DFT results

Within DFT-PBEsol, CsCl-type CaPd [Pm-3m] is found to have a cell volume V (Z = 1) of 41.73 Å³ and a volume per atom of 20.86 Å³.